Calculated properties

| formula | space group | method | result |
|---|---|---|---|
| LiNbOsSi | No. 216 | SevenNet-l3i5+D3(BJ) (machine-learned potential) | volume of the unit cell (Z = 4) 221.6 Å³; volume per atom 13.85 Å³ |
| YAg2 | No. 139 | hybrid DFT (HSE06) | unit cell volume (Z = 2) 129.2 Å³ |
| SrSnZr2O6 | No. 123 | DFT (PBE) | unit cell volume 146.0 Å³; number of atoms in the cell 10 |
| normal spinel magnesium orthostannate | - | DFT (PBEsol) | cell volume (56 atoms) 631.7 Å³ |
| BaNi2GaSi | I4mm | DFT (PBE) | volume of the conventional unit cell (10 atoms) 203.1 Å³ |
| SnHfO2S | No. 123 | DFT (PBE) | unit-cell volume 88.07 Å³; number of formula units Z 1; volume per atom 17.61 Å³ |
| CaRhO6I | No. 149 | DFT (r2SCAN) | cell volume (Z = 1) 116.2 Å³; volume per atom 12.91 Å³ |
| Sc2HfN3 | No. 164 | r²SCAN+rVV10 | cell volume V 68.16 Å³; number of formula units Z 1; volume per atom 11.36 Å³ |